Simulation summary

Formula, Space group, Functional, Remark, Result
CuSnO₃, No. 155, SevenNet-l3i5 (machine-learned potential), -, "cell volume (hexagonal axes, Z = 6) 352.0 Å³"
Sc₃Au₂Al₄, No. 12, r2SCAN, -, cell volume 331.9 Å³; number of formula units Z 2; volume per atom 18.44 Å³
C₁₂H₁₄N₄NiO₆, No. 2, r2SCAN+rVV10, -, cell volume (Z = 1) 336.3 Å³
PdZn2Al, P63/mmc, r2SCAN, -, cell volume (Z = 2) 122.2 Å³; volume per atom 15.27 Å³
SrSnSb2, P4/mmm, r2SCAN+rVV10, -, cell volume (Z = 1) 114.5 Å³
ZnGeO₃, No. 62, SevenNet-0 (machine-learned potential), -, cell volume 194.3 Å³; number of atoms in the cell 20; volume per atom 9.717 Å³
NiFe₂O₄, No. 12, r2SCAN+U, -, cell volume (42 atoms) 433.9 Å³
CaMg28ZnCr2O32, Fmmm, HSE06, -, cell volume 2445 Å³; number of atoms in the cell 256
Ti₃AlN, No. 63, r2SCAN, -, cell volume 276.4 Å³; number of atoms in the cell 20
CaNbVIr2, I-4m2, r2SCAN, -, cell volume 194.2 Å³; number of atoms in the cell 10
RhSi₄O₈N₂Br, No. 11, r2SCAN+rVV10, -, cell volume (32 atoms) 509.1 Å³; volume per atom 15.91 Å³
Zn2GeSiAs4, I-4, r2SCAN+rVV10, -, cell volume 348.0 Å³; number of atoms in the cell 16
Ge₁₀SiC, No. 8, HSE06, -, cell volume 494.0 Å³; number of atoms in the cell 24
LiFeCl₄, No. 82, PET-OMat-S (machine-learned potential), doubtful: it relaxed to a cell whose proportions differ from the given one's by over 8%, cell volume 363.6 Å³; number of formula units Z 2
RhAlCu2, Pmm2, r2SCAN, -, cell volume (8 atoms) 102.7 Å³
ScAl₂CON, No. 166, r2SCAN, -, cell volume (hexagonal axes) 400.3 Å³; number of atoms in the cell 36
PbSnS₂, No. 12, r2SCAN, -, cell volume (8 atoms) 205.0 Å³; volume per atom 25.63 Å³
Y₂AuGa₃, No. 69, r2SCAN, -, cell volume (Z = 8) 998.4 Å³
Sr₁₀MgRu₄O₂₀, No. 87, r2SCAN, -, cell volume 959.0 Å³; number of formula units Z 2
Sr₂RuSnO₆, No. 87, r2SCAN, -, cell volume 255.7 Å³; number of atoms in the cell 20; volume per atom 12.78 Å³
Hf₄RhAu, No. 123, PBEsol, -, cell volume 114.2 Å³; number of formula units Z 1
InF₃, No. 221, PBEsol, -, cell volume (Z = 1) 70.74 Å³; volume per atom 17.68 Å³
ZrNi₃Ga₂, No. 191, r2SCAN, -, cell volume 249.3 Å³; number of formula units Z 3
Y₃PBi₂, No. 164, PBEsol, -, cell volume (6 atoms) 163.2 Å³